Calculated properties

* Rb2Ca2AsSb (P4mm): DFT-PBEsol volume of the unit cell 221.8 Å³, number of formula units Z 1
* Ag2CaTe2 (#164): r²SCAN+rVV10 cell volume (Z = 1) 135.2 Å³
* BiNbAg4Na2Te8 (#38): DFT-PBEsol volume of the unit cell (32 atoms) 1081 Å³
* Ni3Al3Co2 (#6): PET-OMat-S (machine-learned potential) unit cell volume (8 atoms) 94.11 Å³, volume per atom 11.76 Å³
* Zr6AlGe (Fm-3m): DFT-r2SCAN unit cell volume (Z = 4) 659.5 Å³
* NiAs-type TiTe (P63/mmc): DFT (LDA) cell volume V 78.93 Å³, number of atoms in the cell 4
* Mo2YF11 (#72): r²SCAN+U unit cell volume 774.5 Å³, number of atoms in the cell 56, volume per atom 13.83 Å³
* Ra2H3Br (P-3m1): DFT-r2SCAN conventional cell volume (6 atoms) 144.8 Å³